DFT results

crystal; system; functional; remark; result
Sc-on-Al or Sc-on-Ga substitutional defect at the interface of Al0.25Ga0.75N on (0001) GaN; 2.85×10¹⁴ atoms/cm²; r²SCAN; -; "energy at the Ga site in bulk GaN relative to the main interface site 0.03 eV; energy on the Ga site in the fifth atomic layer of GaN relative to the main interface site 0.03 eV; E_rel (replacing Ga, GaN atomic layer 3, ref. main interface site) 0.03 eV; total energy with the impurity replacing Ga in the first atomic layer of GaN minus that with it at the main interface site 0.03 eV; site energy when replacing gallium in the second atomic layer of Al0.25Ga0.75N, with the main interface site taken as zero 0.00 eV; energy at the Ga site in bulk Al0.25Ga0.75N relative to the main interface site -0.03 eV"
Sb_Ge at the TiGe2(010)/Ge(001) interface; 1.24×10¹⁴ atoms/cm²; HSE; "the contact is strongly strained; an idealized interface; the same calculation in r2SCAN failed its lab check"; "energy on the substitutional site in the interior of Ge relative to the main interface site 1.15 eV; energy change on moving the impurity from the main interface site to a substitutional site in the third atomic layer of Ge 0.40 eV; E(Ge site, 1st atomic layer of Ge) − E(main interface site) 0.00 eV; site energy when replacing germanium in the second atomic layer of TiGe2, with the main interface site taken as zero 0.02 eV; energy at the Ge site in bulk TiGe2 relative to the main interface site 0.38 eV"
P in place of Si at the interface of NiSi(100) on Si(111); 1.3×10¹⁴ per cm²; r²SCAN; "the contact is strongly strained; an idealized interface; this method failed its lab check"; "energy on the substitutional site in the interior of Si relative to the main interface site 0.70 eV; energy for Si-site substitution in the sixth atomic plane of Si with respect to the main interfacial site 0.58 eV; energy change on moving the impurity from the main interface site to a substitutional site in the third atomic layer of Si 0.29 eV; E(Si site, 1st atomic layer of Si) − E(main interface site) 0.00 eV; site energy when replacing silicon in the second atomic layer of NiSi, with the main interface site taken as zero 0.35 eV; energy at the Si site in bulk NiSi relative to the main interface site 0.50 eV"
In_Si at the NiSi(101)/Si(111) interface; 1.95×10¹⁴ atoms/cm²; r²SCAN; "an idealized interface; this method failed its lab check"; "E_rel (replacing Si, NiSi atomic layer 3, ref. main interface site) 0.34 eV; energy at the Si site in bulk NiSi relative to the main interface site 1.07 eV"
Sb-for-Si substitution at the TiSi2(311)/Si(111) interface, TiSi2 in the C54 phase; 1.3×10¹⁴ atoms/cm²; HSE; "the contact is strongly strained; an idealized interface; the same calculation in r2SCAN failed its lab check"; "energy on the substitutional site in the interior of Si relative to the main interface site 0.92 eV; energy change on moving the impurity from the main interface site to a substitutional site in the third atomic layer of Si 0.28 eV; energy difference ΔE (substitutional site in the 2nd Si atomic plane minus main interfacial site) 0.00 eV; substitutional impurity energy on the Si site in bulk C54-TiSi2, relative to the main interface site 0.47 eV"
N in place of Ge or Si at the interface of Ge on Si(001); 1.69×10¹⁴ per cm²; HSE; another sort of site lies lower; "energy on the substitutional site in the interior of Si relative to the main interface site 0.04 eV; energy change on moving the impurity from the main interface site to a substitutional site in the third atomic layer of Si 0.00 eV; ΔE (main interface site → interfacial interstitial site) -0.27 eV; energy difference ΔE (substitutional site in the 2nd Si atomic plane minus main interfacial site) 0.00 eV; energy on the substitutional site in the interior of Ge relative to the main interface site 0.48 eV"
Te_Si at the TiSi(101)/Si(001) interface; 1.69×10¹⁴ atoms/cm²; r²SCAN; "a nearly equal site gives another shift; a lone dopant may differ; an idealized interface; this method failed its lab check"; "energy on the substitutional site in the interior of Si relative to the main interface site 1.29 eV; substitutional impurity energy in the seventh atomic plane of silicon, referenced to the principal interface site 1.27 eV; energy change on moving the impurity from the main interface site to a substitutional site in the third atomic layer of Si 0.65 eV; energy difference ΔE (substitutional site in the 2nd Si atomic plane minus main interfacial site) 0.08 eV; E(Si site, 1st atomic layer of Si) − E(main interface site) 0.32 eV; total energy with the impurity replacing Si in the first atomic layer of TiSi minus that with it at the main interface site 0.00 eV"
Cd in place of Al or Ga at the interface of Al0.25Ga0.75As on GaAs(001); 1.56×10¹⁴ per cm²; r²SCAN; -; "energy at the Ga site in bulk GaAs relative to the main interface site -0.01 eV; E(Ga site, 7th GaAs atomic layer) − E(main interface site) -0.01 eV; E_rel (replacing Ga, GaAs atomic layer 3, ref. main interface site) 0.00 eV; total energy with the impurity replacing Ga in the first atomic layer of GaAs minus that with it at the main interface site 0.00 eV; site energy when replacing aluminum in the second atomic layer of Al0.25Ga0.75As, with the main interface site taken as zero 0.01 eV; site energy when replacing gallium in the second atomic layer of Al0.25Ga0.75As, with the main interface site taken as zero 0.00 eV"